First-principles data

We ran r²SCAN on Ho₂NiGe₆ in Amm2 and found that its phonon energy below which half of the resistivity at 77 K lies is 10 meV.

When Sc₄PdPt₂Zn in R-3m is calculated with PBEsol+SOC, the phonon energy below which half of the resistivity at 77 K lies is 6.2 meV.

When TiTaN in P3m1 is calculated with PBEsol+SOC, the phonon energy below which half of the resistivity at 77 K lies is 18 meV.

When Sr₃Zn₂Ge₄ in C2/m is calculated with r²SCAN, the phonon energy below which half of the resistivity at 77 K lies is 9.0 meV.

When Sc₃Si₅ in Fdd2 is calculated with r²SCAN, the phonon energy below which half of the resistivity at 77 K lies is 16 meV.

When ScRuGa₃ in Pm-3m is calculated with r²SCAN, the phonon energy below which half of the resistivity at 77 K lies is 12 meV.

When NbRh₃ in Pm-3m is calculated with r²SCAN, the phonon energy below which half of the resistivity at 77 K lies is 20 meV.

We ran PBEsol+SOC on B2 HfRu and found that its phonon energy below which half of the resistivity at 77 K lies is 20 meV.

When LaAlSi2 in P-3m1 is calculated with r²SCAN, the phonon energy below which half of the resistivity at 77 K lies is 14 meV.

When Hf₆Al₂N in Fm-3m is calculated with r²SCAN, the phonon energy below which half of the resistivity at 77 K lies is 12 meV.

When TiCoGa₅ in P4/mmm is calculated with r²SCAN, the phonon energy below which half of the resistivity at 77 K lies is 15 meV.

We ran r²SCAN on NbNi₆Al in P4/mmm and found that its phonon energy below which half of the resistivity at 77 K lies is 19 meV.